Ca-Hf-Pt compound CaHfPt2 (Fm-3m) by r2SCAN, with independent particles -> film's extinction coefficient k at 365 nm 1.17, film's refractive index n at 365 nm 2.14
AgGe2P3 (Imm2) by r2SCAN, with independent particles -> film's extinction coefficient k at 365 nm 2.61, film's refractive index n at 365 nm 3.63